In3Cr5O12 (I213); r2SCAN+U; holes' least distance to the next band, among the states near their edge 0.00 eV; hole mass in the lightest direction 24.36 mₑ; hole mass in the heaviest direction 24.36 mₑ; holes' distance to the next band at their edge 0.04 eV; distance from the electrons' edge to the other spin's 0.16 eV; distance from the holes' edge to the other spin's 1.16 eV
GaGe2Te (R3m); r2SCAN+D4; holes' least distance to the next band, among the states near their edge 0.20 eV; hole mass in the lightest direction 0.10 mₑ; hole mass in the heaviest direction 0.89 mₑ; holes' distance to the next band at their edge 0.30 eV; mean mass of the heavier carrier 0.25 mₑ; contrast between the electrons' and the holes' directions 85.8
CuHgSI (Pmc21); r2SCAN+D4; holes' least distance to the next band, among the states near their edge 0.00 eV; hole mass in the lightest direction 0.39 mₑ; hole mass in the heaviest direction 14.3 mₑ; holes' distance to the next band at their edge 0.21 eV
ordered Si3I0.5Br0.5 (P2/m); r2SCAN+D4; holes' least distance to the next band, among the states near their edge 0.04 eV; hole mass in the lightest direction 0.22 mₑ; hole mass in the heaviest direction 3.55 mₑ; holes' distance to the next band at their edge 0.11 eV; mean hole mass within the layers 0.37 mₑ; distance from the electrons' edge to the other spin's 0.00 eV
ordered Hf0.5Zr0.5SeS2 (Pm); r2SCAN+D4; holes' least distance to the next band, among the states near their edge 0.31 eV; hole mass in the lightest direction 0.66 mₑ; holes' distance to the next band at their edge 0.34 eV; mean electron mass within the layers 0.19 mₑ
CuHgSeBr (Pmma); r2SCAN+D4; holes' least distance to the next band, among the states near their edge 0.00 eV; hole mass in the lightest direction 0.93 mₑ; hole mass in the heaviest direction 28.28 mₑ; holes' distance to the next band at their edge 0.15 eV; ratio of the heaviest to the lightest electron mass within the layers 2.3; electron mass in the lightest direction within the layers 0.25 mₑ
BiSI (P3m1); r2SCAN+D4; holes' least distance to the next band, among the states near their edge 0.34 eV; hole mass in the lightest direction 0.89 mₑ; hole mass in the heaviest direction 1.86 mₑ; holes' distance to the next band at their edge 0.50 eV
PaNS (P4/nmm); r2SCAN+D4; holes' least distance to the next band, among the states near their edge 0.00 eV; hole mass in the lightest direction 0.25 mₑ; hole mass in the heaviest direction 0.39 mₑ; holes' distance to the next band at their edge 0.00 eV